When Li2MgZnCl6 [R3] is calculated with r2SCAN meta-GGA, the energy above hull is 43 meV/atom, the cohesive energy is 3.26 eV/atom and the density is 2.69 g/cm³.
We ran r2SCAN+rVV10 on C6H5O2N [P-1] and found that its energy above hull is 211 meV/atom, its cohesive energy is 5.20 eV/atom and its density is 1.61 g/cm³.
When C16H12Cu2HgI4N2S [C2/c] is calculated with r2SCAN+rVV10, the energy above hull is 214 meV/atom, the cohesive energy is 4.73 eV/atom, the density is 3.31 g/cm³ and the formation energy with spin-orbit coupling is -0.020 eV/atom.
We ran r2SCAN+rVV10 on Tl2PbCl8 [C2/m] and found that its energy above hull is 71 meV/atom, its cohesive energy is 2.67 eV/atom, its density is 4.78 g/cm³ and its formation energy with spin-orbit coupling is -0.969 eV/atom.
When SrS2O6 [R3] is calculated with r2SCAN+rVV10, the energy above hull is 138 meV/atom, the cohesive energy is 4.68 eV/atom and the density is 2.50 g/cm³.
When Ag3ZnF6 [P2_1/c] is calculated with r2SCAN meta-GGA, the energy above hull is 15 meV/atom, the cohesive energy is 3.17 eV/atom and the density is 6.16 g/cm³.
We ran r2SCAN meta-GGA on Na2SrNp2O7 [I4/mmm] and found that its energy above hull is 90 meV/atom, its cohesive energy is 5.66 eV/atom, its density is 6.48 g/cm³ and its formation energy with spin-orbit coupling is -2.977 eV/atom.
We ran r2SCAN+U+rVV10 on Mn3FeO8 [R-3m] and found that its energy above hull is 147 meV/atom and its density is 4.65 g/cm³.
When PbLu2Te4 [P2/m] is calculated with r2SCAN+rVV10, the energy above hull is 37 meV/atom, the cohesive energy is 4.40 eV/atom, the density is 7.43 g/cm³ and the formation energy with spin-orbit coupling is -1.172 eV/atom.
We ran r2SCAN+rVV10 on Tl4SeClF [P2_1/m] and found that its energy above hull is 59 meV/atom, its cohesive energy is 3.06 eV/atom, its density is 7.97 g/cm³ and its formation energy with spin-orbit coupling is -0.936 eV/atom.
When NbI2Br2 [Immm] is calculated with r2SCAN+rVV10, the energy above hull is 0.0 meV/atom, the cohesive energy is 3.36 eV/atom, the density is 5.17 g/cm³ and the formation energy with spin-orbit coupling is -0.827 eV/atom.
When SrLaTcN4 [P2_1/m] is calculated with r2SCAN meta-GGA, the energy above hull is 0.0 meV/atom, the cohesive energy is 5.41 eV/atom and the density is 5.24 g/cm³.
We ran r2SCAN+rVV10 on C8H6F3IO6S [P-1] and found that its energy above hull is 298 meV/atom, its cohesive energy is 4.69 eV/atom, its density is 2.33 g/cm³ and its formation energy with spin-orbit coupling is -0.689 eV/atom.
We ran r2SCAN+rVV10 on C10H7Br3N2O [P-1] and found that its energy above hull is 366 meV/atom, its cohesive energy is 4.80 eV/atom and its density is 2.40 g/cm³.
When La2AuScTe5 [Cmc2_1] is calculated with r2SCAN+rVV10, the energy above hull is 37 meV/atom, the cohesive energy is 4.66 eV/atom, the density is 7.18 g/cm³ and the formation energy with spin-orbit coupling is -1.433 eV/atom.
We ran r2SCAN+rVV10 on Rb3Rh2Br9 [P63/mmc] and found that its energy above hull is 0.0 meV/atom, its cohesive energy is 3.17 eV/atom and its density is 4.67 g/cm³.